Calculated properties

tetragonal CaSiN2 [I-42d] by r2SCAN → largest shear thickness coupling k2 19.3 %, largest clamped film e31f 2.73 C/m², largest harvesting figure 46.4 GPa
tetragonal Y3Co2B2N3 [I4/mmm] by r2SCAN → quadrupole coupling size (B) 0.737 MHz, highest NQR line (B) 0.368 MHz
cubic ordered Mg0.25Zn0.75Se [P-43m], Li substitutional on Mg (LiMg) by DD-RSH-CAM (remark: further charges may be stable) → transition level above valence band (+1/-1) 0.65 eV, transition level below conduction band (+1/-1) 2.69 eV
orthorhombic Ta3InC [Cmcm] by r2SCAN → unscreened plasma energy of free electrons 3.33 eV, least unscreened plasma energy over polarisations 3.13 eV, lowest plasmon 19.84 eV, sunlight absorbed by an opaque piece 46 %, daylight through a 10 nm film 24 %, width of hyperbolic range 0.00 eV
rhombohedral CsIO3 [R3m] by r2SCAN (remark: signs depend on the cell's orientation) → Pockels coefficient (r33) -3.99 pm/V, Pockels coefficient (r51) -2.64 pm/V, Pockels coefficient (r13) -2.21 pm/V, Pockels coefficient (r22) 1.65 pm/V
triclinic NiSnF4 [P-1] by r2SCAN+U → volume 13.4 Å³ per atom
tetragonal BaAcGaO4 [I4mm] by AM05 (remark: doubtful) → birefringence (extraordinary less ordinary index) 0.025
LiNbO3(11−20)/TiN(001) interface by r2SCAN+rVV10 with HSE06 band edges → electron barrier 0.86 eV
monoclinic Rb2TiSi6O15 [Cc] by r2SCAN → electrons per atom (filled shells, Rb 4p) 6.0, band centre from the valence band top (filled shells, Rb 4p) -8.48 eV, electrons per atom (filled shells, Ti 3d) 1.9, band centre from the valence band top (filled shells, Ti 3d) -3.02 eV, electrons per atom (filled shells, Si 3p) 0.9, band centre from the valence band top (filled shells, Si 3p) -4.73 eV
triclinic (C6H4O2)(C6I2F4) [P-1] by r2SCAN+rVV10 → gap slope with pressure -144 meV/GPa, computed gap slope with log volume 1.64 eV, computed least direct gap slope with log volume 0.90 eV, hydrostatic bulk modulus 11.4 GPa
C14H8N2O4 [Pc] by r2SCAN+rVV10 → distance to the next valence band 0.00 eV
CaF2(111)/Al(001) interface by r2SCAN+rVV10 with HSE06 band edges → electron barrier 3.30 eV
orthorhombic Ni2Si [Cmcm] by r2SCAN → mean Bader charge (Ni) -0.22 e, mean Bader charge (Si) 0.45 e
monoclinic Sr3Y2PuN6 [C2/m] by r2SCAN → sizes of spin moments (with spin-orbit coupling, Pu) 2.22 μB, net spin moment (with spin-orbit coupling) 1.89 μB per formula unit
orthorhombic NiPtO4 [Cmmm] by r2SCAN+U → sizes of spin moments (with spin-orbit coupling, Ni) 1.49 μB, sizes of spin moments (with spin-orbit coupling, Pt) 0.38 μB
orthorhombic HfCuAl [Imm2] by r2SCAN → field gradient Vzz (Cu) 2.87 ×10²¹ V/m², field gradient's asymmetry (Cu) 0.02, quadrupole coupling size (Cu) 15.3 MHz, highest NQR line (Cu) 7.64 MHz, field gradient Vzz (Al) 2.39 ×10²¹ V/m², field gradient's asymmetry (Al) 0.04